cadmium oxide (CdO) (P63mc, no. 186); r²SCAN; unit-cell volume 132.2 Å³; number of atoms in the cell 8; volume per atom 16.52 Å³
AgNi3Al4 (P4/mmm, no. 123); AM05; volume of the conventional unit cell 102.2 Å³; number of formula units Z 1
beta-platinum dioxide; r²SCAN; unit cell volume 64.32 Å³; number of atoms in the cell 6
MnCrAlB2 (C2/m, no. 12); PET-OMat-S (machine-learned potential); cell volume (20 atoms) 184.8 Å³; volume per atom 9.241 Å³